When the (0 0 1) ordered CaIrGa0.5Al0.5 surface (C2/c) (film 4.2 angstroms in thickness) is calculated with DFT-HSE06 (remark: doubtful: it includes the strain energy of another functional's geometry), the surface energy γ is 1.1 J/m².
When Pb3ZrSn2O9 (Cm) is calculated with DFT-PBEsol, the atomic volume is 14 Å^3/atom.
When La3YBi4 (Cmmm) is calculated with r²SCAN+rVV10, the ε_2 at 0.5 eV excluding the intraband (Drude) term is 2.2, the ε_2 at 0.75 eV excluding the intraband (Drude) term is 9.6, the ε_2 at 1 eV excluding the intraband (Drude) term is 12, the ε_2 at 1.25 eV excluding the intraband (Drude) term is 14, the ε_2 at 1.5 eV excluding the intraband (Drude) term is 12 and the ε_2 at 2 eV excluding the intraband (Drude) term is 11.
When Mn3Pd12Zn (P4/mmm) is calculated with DFT-r2SCAN, the zinc electric field gradient (V_zz) is -0.03 ×10²¹ V/m².